First-principles data

[DFT (r2SCAN)] CaNi4Cu (P-6m2): electronic DOS at the Fermi energy = 0.67 per eV per atom